Computed values

Within r²SCAN, SrPdNpO6 (space group No. 163) is found to have an E_form of -2.29 eV/atom.

MgC2 (space group No. 136) was studied in r²SCAN, where its E_form equals 0.31 eV/atom. As measured, it has a formation enthalpy of 21 kcal/mol (298 K).

Within r²SCAN, Co3GaN (space group No. 221) is found to have an E_form of -0.08 eV/atom.

Within r²SCAN, Ca2Co2Br (space group No. 194) is found to have an E_form of -0.67 eV/atom.

BaZnAl3 (space group No. 107) was studied in r2SCAN+SOC, where its E_form equals -0.29 eV/atom.

auricupride (Cu3Au) was studied in vdW-DF2, where its E_form equals -0.02 eV/atom. Measurements on it find a formation enthalpy of -26.8 kJ/mol (L12).

Sn3MoO6 (space group No. 182) was studied in r2SCAN+rVV10, where its E_form equals -1.65 eV/atom.

Within r²SCAN, CeMgTeO6 (space group No. 163) is found to have an E_form of -2.41 eV/atom.

Within r²SCAN, Sr2LaV2O7 (space group No. 100) is found to have an E_form of -3.16 eV/atom.

Within r²SCAN, YInAl (space group No. 194) is found to have an E_form of -0.53 eV/atom.

Within r²SCAN, Ca3Mn2O5 (space group No. 71) is found to have an E_form of -2.66 eV/atom.

RbSbF4 (space group No. 40) was studied in r²SCAN, where its E_form equals -2.74 eV/atom.

Ba2Sn5Ge (space group No. 107) was studied in r²SCAN, where its E_form equals -0.41 eV/atom.

Within r²SCAN, a configurationally random alloy of Pb0.25Fe0.75Pt3 (space group No. 221) is found to have an E_form of -0.23 eV/atom.

Within rev-vdW-DF2, a sheet of InGa3Se3S (space group Pm) (1 layer) is found to have an E_form of -0.51 eV/atom.

PbZn4S3Se2 (space group No. 44) was studied in PET-MAD-S 1.6 (machine-learned potential), where its E_form equals -0.81 eV/atom.